Computed values

When BaSn2S2 in P-3m1 is calculated with r²SCAN+rVV10, the bulk elastic modulus is 39 GPa.
When C20H14I2N4O2 in P-1, No. 2 is calculated with r²SCAN+rVV10, the m*_DOS (electrons) is 3.1 mₑ, the effective density of states in the conduction band at 300 K is 1.4e+20 per cm³, the energy separation to the next conduction band is 0.23 eV, the hole mass is 2.2 mₑ, the density of states effective mass of holes is 5.1 mₑ and the hole effective density of states (Nv) at 300 K is 2.9e+20 per cm³.
We ran r²SCAN+rVV10 with HSE06 band edges on Cl substituting for S (Cl_S) in delta-germanium disulfide in I4_1/acd, No. 142 (position 16d, fractional coordinates 0, 0.25, 0.01, growth limit with the lowest E_form for this defect) and found that its E_form at the VBM (q = +1) is -0.67 eV, its E_form at the VBM (q = 0) is 1.27 eV, its E_form at the VBM (q = -1) is 3.48 eV, its E_form at the VBM (q = -2) is 7.06 eV and its E_form at the VBM (q = -3) is 10.90 eV.
We ran r²SCAN+SOC on La3SbBi2 in Immm, No. 71 and found that its electronic DOS in a window of about ±0.4 eV centered on the Fermi energy is 0.173 states/eV per atom.
When MnNaCs2O4 in P2_1/m, No. 11 is calculated with r²SCAN+U, the size of the Mn NMR quadrupolar coupling C_Q is 5.05 MHz and the highest nuclear quadrupole resonance frequency of manganese is 1.41 MHz.
We ran HSE06 on a (100)-oriented surface of copper(I) azide in I4_1/amd, No. 141 (N termination above CuN, from the bulk band edges) and found that its surface electron affinity (EA) is 3.54 eV.
We ran r2SCAN on MgIn2N2 in R-3m (at 300 K) and found that its median free path ℓ of the phonons that carry heat is 35 nm, its median v_g of heat-carrying phonons is 2.8 km s⁻¹ and its median relaxation time τ of the heat carriers is 12 ps.
When InAlSb2 in R3m (at 600 K) is calculated with r²SCAN+rVV10, the frequency at which the normalised accumulated lattice thermal conductivity reaches 50% is 39 cm-1 and the frequency at which the normalised accumulated lattice thermal conductivity reaches 90% is 86 cm-1.
We ran rev-vdW-DF2 on MoW3SSe7 in P3m1 and found that its formation enthalpy is -0.63 eV atom⁻¹.
We ran PBEsol on Au2SrBaP2 in I-4m2, No. 119 (remark: doubtful: it relaxed to a cell whose proportions differ from the given one's by over 8%) and found that its electronic DOS in a window of about ±0.4 eV centered on the Fermi energy is 0.290 states/eV per atom.
When PuSrCl6 in R-3, No. 148 is calculated with r²SCAN+rVV10, the m* of holes parallel to the (001) plane is 13 mₑ and the hole effective mass along [001] is 2.6 mₑ.
We ran r2SCAN on MgAu4Ga in Cmmm and found that its CIE 1976 lightness is 85, its a* is 4, its b* (CIELAB color) is 0.00 and its C* value in CIELAB color space is 4.
When Zr2N2Te in P6_3/mmc, No. 194 (biaxially strained by -2% in the (0001) plane) is calculated with LDA, the electronic DOS in a window of about ±0.2 eV centered on the Fermi energy is 0.124 states/eV per atom.
When Ga4Cu2YCa in Amm2, No. 38 is calculated with r2SCAN, the DOS at E_F is 0.25 per eV per atom.
We ran PBEsol on Sr4Ti3O10 in I4/mmm and found that its harmonic mean of the directional hole effective masses is 1.414 mₑ.
We ran MACE-MPA-0 (machine-learned potential) on Ni3CoFe2 in P-3m1, No. 164 and found that its min. optical phonon freq. at Γ (imag. as negative) is 66.41 cm-1.
We ran r²SCAN+rVV10 on C6H16Cu2N2O12 in P-1, No. 2 and found that its formation enthalpy is -0.82 eV atom⁻¹.
We ran r2SCAN on ReRa2NaO6 in Fm-3m, No. 225 and found that its E_above_hull is 0.0 meV/atom, its cohesive energy of the solid is 5.36 eV atom⁻¹, its mass density is 8.39 g/cm3 and its ΔH_f (incl. SOC) is -2.488 eV atom⁻¹.
When a-SnO2-GeO2-Ga2O3 (molar ratio 76.3:16.1:7.5) is calculated with r²SCAN+rVV10 (remark: a learned potential made the glass), the electronic contribution to the dielectric constant is 4.10 and the static permittivity ε_s is 13.5.
We ran SCAN on Ag substituting for Ca (Ag_Ca) in Ca2TeF2 in I4/mmm, No. 139 (1-in-10 replacement) (remark: doubtful: it includes the strain energy of another functional's geometry) and found that its substitutional energy is 4.69 eV.
When GeSb2S4 in R-3m, No. 166 is calculated with LDA (remark: doubtful: it includes the strain energy of another functional's geometry), the formation enthalpy is -0.18 eV atom⁻¹.
When Rh4SrGe6 in I-42m, No. 121 is calculated with r2SCAN, the CIE 1976 lightness is 77, the a* is -2, the b* (CIELAB color) is -1 and the C* value in CIELAB color space is 2.
We ran r2SCAN on Ti in an interstitial position (Ti_i) in a-O66.67Zr33.33 (average over sites, Fermi level at the valence band maximum, chemical potential of Ti set to ω-phase titanium) (remark: the same calculation in HSE06 failed its lab check; a learned potential made the glass) and found that its defect formation energy E_f in the +4 charge state is -11.07 eV, its defect formation energy E_f in the +3 charge state is -8.79 eV, its defect formation energy E_f in the +2 charge state is -5.81 eV, its defect formation energy E_f in the +1 charge state is -2.36 eV and its defect formation energy E_f in the 0 charge state is 1.30 eV.
We ran r²SCAN + spin-orbit coupling on electron carriers in ErLiO2 in I4_1/amd, No. 141 and found that its Seebeck coefficient at 300 K and a carrier concentration of 1e+18 cm⁻³ is -396 μV K⁻¹, its Seebeck coefficient at 300 K and a carrier concentration of 1e+19 cm⁻³ is -206 μV K⁻¹ and its Seebeck coefficient at 300 K and a carrier concentration of 1e+20 cm⁻³ is -65 μV K⁻¹.